Simulation summary

formula	symmetry	case	theory	remark	result
Au12 Sn6 Tl1	R-3	-	r2SCAN+rVV10	-	mass per unit volume 13.10 g/cm3; formation energy ΔE_cp relative to the most competing phases 35 meV per atom; E_coh per atom 3.68 eV per atom; DOS(E_F) 0.31 per eV per atom
melt-quenched amorphous Si0.5La0.31Zr0.19O0.94N0.6	-	-	r2SCAN+rVV10	a learned potential made the glass	dens. 4.63 g/cm3
Hf2 Pt6 Ta1	P4/mmm	-	DFT (r2SCAN)	-	mass per unit volume 19.38 g/cm3; formation energy ΔE_cp relative to the most competing phases 49 meV per atom; E_coh per atom 7.09 eV per atom; DOS(E_F) 0.39 per eV per atom
AsTe	Fm-3m	-1% uniaxial strain along [001]	DFT (r2SCAN)	-	mass per unit volume 6.581 g/cm3; avg. NN distance r_NN 2.922 Å; shortest bond length from As to its first coordination sphere 2.922 Å; d_max from As to its first coordination shell 2.957 Å; mean transverse strain ε_trans 0.175 %